First-principles data

Formula	Symmetry	experiment	Functional	Remark	Result
orthorhombic Ti₃GeO₈	Cmmm	-	DFT-r2SCAN	-	crystal density 4.70 g/cm^3; energy above the lowest-energy combination of other phases 32 meV/atom; crystal binding energy relative to isolated atoms 6.31 eV/atom
tetragonal Ca₂Au₃ZnSi₄	P4̄m2	-	DFT-r2SCAN	-	crystal density 7.60 g/cm^3
rhombohedral K₁₆LiV₈Mn₇H₄₈	R3m	-	r2SCAN+rVV10	-	crystal density 2.40 g/cm^3; energy above the lowest-energy combination of other phases 13 meV/atom; crystal binding energy relative to isolated atoms 2.67 eV/atom; D(E_F) 0.02 per eV per atom
amorphous Hf-Si-O-N (cation ratio Hf:Si = 62:38, N/(N+O) = 0.27)	-	-	r2SCAN+rVV10	a learned potential made the glass	volumetric mass density 7.13 g/cm^3
orthorhombic Hf₂InSi₂	Immm	-	DFT-r2SCAN	-	crystal density 9.737 g/cm^3; ⟨d_NN⟩ 2.598 Å; lattice constant a 3.993 Å; cell length b 5.871 Å; c-axis lattice parameter 7.682 Å; mean distance between the indium site and the 4 closest atoms 2.662 Å
orthorhombic Pd₃Te₂	Cmcm	density = 9.87 g/cm³ (Rh3Te2 type, X-ray density, X-ray diffraction)	DFT-r2SCAN	-	crystal density 9.62 g/cm^3; energy above the lowest-energy combination of other phases 63 meV/atom; crystal binding energy relative to isolated atoms 3.70 eV/atom; D(E_F) 0.52 per eV per atom
hexagonal Zr₂Ru₃Si	P6₃/mmc	-	DFT-PBEsol	-	crystal density 9.10 g/cm^3; energy above the lowest-energy combination of other phases 88 meV/atom; D(E_F) 0.69 per eV per atom
monoclinic Cu₁₀Mn₂S₇	Cc	-	DFT-r2SCAN	-	crystal density 5.32 g/cm^3; energy above the lowest-energy combination of other phases 27 meV/atom; crystal binding energy relative to isolated atoms 3.86 eV/atom
orthorhombic Mn₃VO₄	Cmmm	-	r2SCAN+U	-	crystal density 5.41 g/cm^3; energy above the lowest-energy combination of other phases 35 meV/atom
tetragonal ordered Cd₀.₅Zn₀.₅I₂	I4₁cd	-	r2SCAN+rVV10	-	crystal density 4.91 g/cm^3; energy above the lowest-energy combination of other phases 19 meV/atom; crystal binding energy relative to isolated atoms 2.14 eV/atom
Rb8HfS4	F-43m	-	r2SCAN+rVV10	-	crystal density 2.58 g/cm^3; energy above the lowest-energy combination of other phases 162 meV/atom; crystal binding energy relative to isolated atoms 2.94 eV/atom; D(E_F) 0.21 per eV per atom
amorphous Al-Si-O-N (cation ratio Al:Si = 60:40, N/(N+O) = 0.35)	-	-	a learned potential	-	density (d) 2.866 g/cm^3; number density 85.197 atoms/nm³; average cation coordination 4.190
orthorhombic sodium ditungstate (Na₂W₂O₇)	Ima2	-	DFT-r2SCAN	-	crystal density 6.19 g/cm^3; energy above the lowest-energy combination of other phases 50 meV/atom; crystal binding energy relative to isolated atoms 5.74 eV/atom
orthorhombic BaGe₂PN₅	P2₁2₁2₁	-	r2SCAN+rVV10	-	crystal density 5.24 g/cm^3; energy above the lowest-energy combination of other phases 48 meV/atom; crystal binding energy relative to isolated atoms 4.88 eV/atom
trigonal ordered ZnTe₀.₅S₀.₅	P3m1	-	r2SCAN+rVV10	-	crystal density 5.10 g/cm^3; energy above the lowest-energy combination of other phases 87 meV/atom; crystal binding energy relative to isolated atoms 2.90 eV/atom
cubic PbNbF₇	Pa3̄	-	DFT-r2SCAN	-	crystal density 6.35 g/cm^3; energy above the lowest-energy combination of other phases -68 meV/atom; crystal binding energy relative to isolated atoms 4.83 eV/atom
amorphous AlHfNbOx (Al:Hf:Nb = 40:31:29)	-	-	r2SCAN+rVV10	a learned potential made the glass	mass per unit volume 5.755 g/cm^3; elastic modulus 124.354 GPa; average cation CN 5.512; bond length (mean) 1.975 Å; energy of formation -3.250 eV/atom
tetragonal LiMg₂GaTe₄	I4̄2m	-	DFT-r2SCAN	-	crystal density 4.11 g/cm^3; energy above the lowest-energy combination of other phases 10 meV/atom; crystal binding energy relative to isolated atoms 3.01 eV/atom
orthorhombic TiIr₂	Immm	-	DFT-r2SCAN	-	crystal density 16.33 g/cm^3; energy above the lowest-energy combination of other phases 303 meV/atom; crystal binding energy relative to isolated atoms 6.86 eV/atom; D(E_F) 1.20 per eV per atom
monoclinic TiVSe₄	P2/m	-	r2SCAN+rVV10	-	crystal density 5.42 g/cm^3; energy above the lowest-energy combination of other phases 11 meV/atom; crystal binding energy relative to isolated atoms 4.51 eV/atom; D(E_F) 0.29 per eV per atom
tetragonal NaAgZnGeO₄	I4̄	-	DFT-r2SCAN	-	crystal density 5.18 g/cm^3; energy above the lowest-energy combination of other phases 14 meV/atom; crystal binding energy relative to isolated atoms 4.10 eV/atom
monoclinic ordered MgGe₀.₅Si₀.₅N₂	Pc	-	DFT-r2SCAN	-	crystal density 3.82 g/cm^3; energy above the lowest-energy combination of other phases 3 meV/atom; crystal binding energy relative to isolated atoms 4.93 eV/atom
SrMgN	Cmcm	-	r2SCAN+rVV10	elastically unstable	crystal density 3.12 g/cm^3
NiZrSe5	P-1	-	r2SCAN+rVV10	-	crystal density 5.64 g/cm^3; energy above the lowest-energy combination of other phases 29 meV/atom; crystal binding energy relative to isolated atoms 4.32 eV/atom; D(E_F) 0.09 per eV per atom